compound	space group	case	method	result
rutile-type VF2	-	T = 300 K	r2SCAN+U	lattice thermal conductivity along the a axis 11 W m-1 K-1; κph ∥ b 11 W m-1 K-1; lattice thermal conductivity along the c axis 19 W m-1 K-1
monoclinic Li3TeI	P2_1/m	-	r2SCAN+rVV10	principal EFG component Vzz at the Te site -1.56 ×10²¹ V/m²; EFG asymmetry (Te) 0.99; principal EFG component Vzz at the I site 4.69 ×10²¹ V/m²; EFG asymmetry (I) 0.05; absolute value of the nuclear quadrupole coupling constant of iodine 78.0 MHz; highest nuclear quadrupole resonance frequency of iodine 23.4 MHz